{"compound": "LiMgCr6GaC3", "space_group": "P2/m", "method": "DFT-r2SCAN", "total spin moment per formula unit [μB]": 0.00}
{"compound": "Ta6CrGa", "space_group": "Pm-3", "method": "AM05", "remark": "another spin order may be lower", "total spin moment per formula unit [μB]": 0.80}